Compound, Symmetry, System, Method, Remark, Formation energy [eV per atom], experiment
ZrCl4, P2/c, -, SCAN, -, -2.12, formation enthalpy -230 kcal/mol (298 K)
orthorhombic K2PtI3Br, Amm2, -, PBEsol, -, -1.09, -
rhombohedral VZrCN, R-3m, -, SevenNet-l3i5 (machine-learned potential), -, -0.94, -
Sr3Au4Ge4, Immm, -, r2SCAN, -, -0.61, -
tetragonal Rb5AuO2Te, P4/mmm, -, mBEEF, -, -1.21, -
V4CN3, Cmm2, -, HSE06, doubtful: it includes the strain energy of another functional's geometry, -1.02, -
hexagonal Ru2Ni, P-62m, -, LDA, -, 0.12, -
orthorhombic SrSnTa2O7, Ima2, -, HSE06, -, -2.67, -
CoNi2Ag3In6, Pm, -, HSE06, doubtful: it includes the strain energy of another functional's geometry, 0.01, -
triclinic NiTeSe5, P1, -, r2SCAN+rVV10, -, -0.11, -
X2-Sc2SiO5, C2/c, -, r2SCAN+rVV10, -, -3.61, -
monoclinic Bi2Sn4SiO13, C2/c, -, r2SCAN+rVV10, -, -1.92, -
rhombohedral Na3AuSe2, R-3c, -, r2SCAN+rVV10, -, -1.00, -
Mn2AlGe2, Cmmm, -, r2SCAN, -, -0.14, -
orthorhombic ScLuTe3, Cmc21, -, optB88-vdW, doubtful: it includes the strain energy of another functional's geometry, -1.31, -
PbZnSe2, -, atomically thin sheet, r2SCAN+rVV10, -, -0.44, -
Sr3Tm2UP6, C2/m, -, r2SCAN+rVV10, -, -1.46, -
monoclinic LaAu2InO4, C2/m, -, WC, doubtful: it includes the strain energy of another functional's geometry, -1.53, -
hexagonal Mg19C3N7S2I, P63/mmc, -, r2SCAN, -, -0.68, -
monoclinic Pd4Pt5Ag2, C2/m, -, r2SCAN, -, 0.00, -
orthorhombic Sc3Bi2Se, Fddd, -, r2SCAN, -, -1.13, -
monoclinic In3GaS4Te2, Cm, -, rMS-RPBEl, doubtful: it includes the strain energy of another functional's geometry, -0.39, -
monoclinic Sr2UNpN6, C2/m, -, r2SCAN, -, -1.17, -
tetragonal ScRhGe, P4/nmm, -, r2SCAN, -, -0.95, -
orthorhombic Ca2NiRhZn, Imm2, -, r2SCAN, -, -0.37, -
monoclinic V5Ru6Ge, P2/m, -, r2SCAN, -, -0.36, -
LaScIn2N4, C2/m, -, r2SCAN+D3(BJ)-ATM, -, -0.88, -
rhombohedral Bi4FeGa3O12, R3c, -, r2SCAN+U, -, -1.68, -
cubic IrAl7, Fm-3m, -, RPA@PBEsol, doubtful: it includes the strain energy of another functional's geometry, -0.21, -
tetragonal Mg5GaSn, P4/mmm, -, HSE06, -, -0.13, -
trigonal ZnFeIrO6, P-31c, -, r2SCAN+U, -, -1.10, -
Sr2Au4GaGe3, P-4m2, -, r2SCAN, -, -0.55, -